{"compound": "zinc beryllium aluminum fluoride ZnBeAlF7", "space_group": "P21/m", "method": "r²SCAN", "cell volume (20 atoms) [Å³]": 242.8, "volume per atom [Å³]": 12.14}
{"compound": "lithium niobium molybdenum boride LiNbMoB6", "space_group": "P-6m2", "method": "r²SCAN", "volume of the unit cell [Å³]": 78.03, "number of formula units Z": 1}